Simulation summary

When Y6NS5 (space group #12) is calculated with r²SCAN, the CIELAB lightness is 80, the CIELAB a* is 1, the CIELAB b* is 44 and the C*ab is 44. When a HoTe(100) (Fm-3m)/BaTiF6(11-20) (R-3m) junction is calculated with r²SCAN+rVV10 (remark: this method failed a lab check: work of separation), the interfacial work of separation is 0.734 J m-2.